WC-type MoN [#187]; PBEsol; lowest optical phonon frequency at Γ (imaginary shown as negative) 506.2 cm⁻¹
cubic Cu3GeN [#221]; N12; lowest optical phonon frequency at Γ (imaginary shown as negative) -37.27 cm⁻¹
tetragonal ZnLiCsS2 [#119]; r2SCAN; lowest optical phonon frequency at Γ (imaginary shown as negative) 63.58 cm⁻¹; average lattice thermal conductivity at 300 K 2.943 W/(m·K); lattice thermal conductivity κ⊥ (normal to c) at 300 K 3.561 W/(m·K); κL,c(300 K) 1.708 W/(m·K); Tr(κL)/3 at 300 K with zero isotopic mass variance 2.995 W/(m·K)
trigonal AlGa3P2As2 [#156], +1.6% strain applied along the [1-100] axis; PBEsol; lowest optical phonon frequency at Γ (imaginary shown as negative) 49.09 cm⁻¹
PdIn [Pm-3m], -2% biaxial strain in the (111) plane; LDA; lowest optical phonon frequency at Γ (imaginary shown as negative) 133.4 cm⁻¹
rhombohedral Pb3CrSeTe3 [#160]; SevenNet-l3i5 (machine-learned potential); lowest optical phonon frequency at Γ (imaginary shown as negative) 29.96 cm⁻¹
tetragonal Ba4Ge3O10 [#139], -0.75% strain applied along the [110] axis; rigid-ion Morse (force field); lowest optical phonon frequency at Γ (imaginary shown as negative) 61.86 cm⁻¹
orthorhombic ZnTi2Ge3 [#38], under biaxial strain of +2% in the (100) plane, other dimensions fixed; PET-OMAD-S (machine-learned potential); lowest optical phonon frequency at Γ (imaginary shown as negative) 76.96 cm⁻¹